First-principles data

Within r2SCAN + SOC, orthorhombic IrGa₂ [Cmcm, no. 63] (remark: The undoped crystal's own electrons and holes change the coefficient by 10 μV/K or more up to 10²¹ per cm³ at 300 K, up to 10²¹ at 600 K and up to 10²¹ at 900 K, and the second set's often at heavier doping and lower temperature too. Those values hang on the overlap, and on giving electrons and holes the same relaxation time. HSE06 gives these bands no gap) is found to have a Seebeck coefficient α at room temperature without doping of 1 uV/K, a Seebeck coefficient α at 600 K without doping of 2 uV/K and a Seebeck coefficient α at 900 K without doping of 4 uV/K. orthorhombic ZrPtGe [Pnma, no. 62] was studied in HSE06 + SOC, where its thermoelectric power of the undoped crystal parallel to the a axis at room temperature equals 20 uV/K, its thermoelectric power of the undoped crystal parallel to the a axis at 600 K equals 42 uV/K, its thermoelectric power of the undoped crystal parallel to the a axis at 900 K equals 46 uV/K, its undoped thermopower at room temperature with ∇T along b equals -35 uV/K, its undoped thermopower at 600 K with ∇T along b equals -45 uV/K and its undoped thermopower at 900 K with ∇T along b equals -44 uV/K. Cu2CdSiTe2S2 [Fmm2] was studied in r2SCAN + SOC (remark: The undoped crystal's own electrons and holes change the coefficient by 10 μV/K or more up to 10¹⁸ per cm³ at 600 K and up to 10¹⁹ at 900 K, and the second set's often at heavier doping and lower temperature too. Those values, of which some even have their sign reversed, hang on the gap, and on giving electrons and holes the same relaxation time. r2SCAN usually makes a gap too narrow. HSE06 gives these bands a gap of 1.14 eV), where its Seebeck coefficient α at 600 K without doping equals -258 uV/K and its Seebeck coefficient α at 900 K without doping equals -189 uV/K. Zr2Pd2AlBi [I-42d] was studied in r2SCAN + SOC (remark: The undoped crystal's own electrons and holes change the coefficient by 10 μV/K or more up to 10¹⁹ per cm³ at 600 K and up to 10²⁰ at 900 K, and the second set's often at heavier doping and lower temperature too. Those values, of which some even have their sign reversed, hang on the gap, and on giving electrons and holes the same relaxation time. HSE06 gives these bands a gap of 0.68 eV), where its Seebeck coefficient α at room temperature without doping equals -428 uV/K, its Seebeck coefficient α at 600 K without doping equals -252 uV/K and its Seebeck coefficient α at 900 K without doping equals -207 uV/K. Within r2SCAN + SOC, LaAgSnTe3 [P21/m] (remark: The undoped crystal's own electrons and holes change the coefficient by 10 μV/K or more up to 10¹⁸ per cm³ at 900 K, and the second set's often at heavier doping and lower temperature too. Those values hang on the gap, and on giving electrons and holes the same relaxation time. r2SCAN usually makes a gap too narrow. HSE06 gives these bands a gap of 1.11 eV) is found to have a Seebeck coefficient α at 600 K without doping of 347 uV/K and a Seebeck coefficient α at 900 K without doping of 227 uV/K. orthorhombic Cu₂HgSnSe₂S₂ [Fmm2, no. 42] was studied in HSE06 + SOC, where its thermoelectric power of the undoped crystal parallel to the a axis at room temperature equals -605 uV/K, its thermoelectric power of the undoped crystal parallel to the a axis at 600 K equals -284 uV/K, its thermoelectric power of the undoped crystal parallel to the a axis at 900 K equals -175 uV/K, its undoped thermopower at room temperature with ∇T along b equals -788 uV/K, its undoped thermopower at 600 K with ∇T along b equals -365 uV/K and its undoped thermopower at 900 K with ∇T along b equals -226 uV/K. Within r2SCAN + SOC, NiAs-type MgTe [P63/mmc] (remark: The undoped crystal's own electrons and holes change the coefficient by 10 μV/K or more up to 10¹⁸ per cm³ at 900 K, and the second set's often at heavier doping and lower temperature too. Those values hang on the gap, and on giving electrons and holes the same relaxation time. r2SCAN usually makes a gap too narrow. HSE06 gives these bands a gap of 1.24 eV) is found to have a thermoelectric power of the undoped crystal parallel to the a axis at 600 K of -638 uV/K, a thermoelectric power of the undoped crystal parallel to the a axis at 900 K of -399 uV/K, a Seebeck coefficient along c at zero doping and T = 600 K of -325 uV/K and a Seebeck coefficient along c at zero doping and T = 900 K of -308 uV/K. trigonal SrAg₂Te₂ [P3̄m1, no. 164] was studied in HSE06 + SOC, where its Seebeck coefficient α at 900 K without doping equals -448 uV/K. Within HSE06 + SOC, monoclinic SnTeSe₄ [P2/m, no. 10] is found to have a Seebeck coeff. (intrinsic, 3rd most conductive direction, 300 K) of -81 uV/K, a Seebeck coeff. (intrinsic, 3rd most conductive direction, 600 K) of -13 uV/K and a Seebeck coeff. (intrinsic, 3rd most conductive direction, 900 K) of -14 uV/K. Within r2SCAN + SOC, tetragonal CuAlTe₂ (copper aluminum telluride) [I4̄2d, no. 122] is found to have a thermoelectric power of the undoped crystal parallel to the a axis at 900 K of -233 uV/K and a Seebeck coefficient along c at zero doping and T = 900 K of -174 uV/K. YB4 [P4/mbm] was studied in r2SCAN + SOC (remark: The undoped crystal's own electrons and holes change the coefficient by 10 μV/K or more up to 10²¹ per cm³ at 300 K, up to 10²¹ at 600 K and up to 10²¹ at 900 K, and the second set's often at heavier doping and lower temperature too. Those values hang on the overlap, and on giving electrons and holes the same relaxation time. r2SCAN can close a real gap. HSE06 gives these bands no gap), where its thermoelectric power of the undoped crystal parallel to the a axis at room temperature equals -3 uV/K, its thermoelectric power of the undoped crystal parallel to the a axis at 600 K equals -9 uV/K, its thermoelectric power of the undoped crystal parallel to the a axis at 900 K equals -13 uV/K, its Seebeck coefficient along c at zero doping and T = 300 K equals 7 uV/K, its Seebeck coefficient along c at zero doping and T = 600 K equals 12 uV/K and its Seebeck coefficient along c at zero doping and T = 900 K equals 15 uV/K. Within r2SCAN + SOC, tetragonal AgCu₂VSe₄ [P4̄2m, no. 111] (remark: The undoped crystal's own electrons and holes change the coefficient by 10 μV/K or more up to 10¹⁹ per cm³ at 900 K, and the second set's often at heavier doping and lower temperature too. Those values hang on the gap, and on giving electrons and holes the same relaxation time. r2SCAN usually makes a gap too narrow. HSE06 gives these bands a gap of 1.59 eV) is found to have a Seebeck coefficient α at 600 K without doping of 546 uV/K and a Seebeck coefficient α at 900 K without doping of 411 uV/K.